Computed values

Measurements on SrCl2 (Fm-3m) find a zone-centre LO phonon of 223 cm⁻¹ (fluorite, single crystal, 300 K, infrared reflectivity).
Task: estimate the PBE result for fluorite-type strontium dichloride.
Answer: highest zone-centre mode frequency (LO/TO splitting included) 217 cm^-1 and LO(Γ) frequency 217 cm^-1

When InP (F-43m) is measured, the zone-centre LO phonon is 10.35 THz.
Q: What does r2SCANh give for zinc-blende InP (F-43m)?
A: The highest zone-centre mode frequency (LO/TO splitting included) is 345 cm^-1 and the LO(Γ) frequency is 345 cm^-1.

Task: estimate the HSE06+D3 result for zircon-type lutetium vanadate.
Answer: highest zone-centre mode frequency (LO/TO splitting included) 1011 cm^-1

As measured, ZnSe (F-43m) has a zone-centre LO phonon of 253 cm⁻¹ (Raman scattering).
Q: What does LDA give for zincblende zinc(II) selenide (F-43m)?
A: The highest zone-centre mode frequency (LO/TO splitting included) is 253 cm^-1 and the LO(Γ) frequency is 253 cm^-1.

When BP (F-43m) is measured, the zone-centre LO phonon is 831 cm⁻¹ (sphalerite).
Task: estimate the r2SCAN0 result for zincblende boron monophosphide (F-43m).
Answer: highest zone-centre mode frequency (LO/TO splitting included) 857 cm^-1 and LO(Γ) frequency 857 cm^-1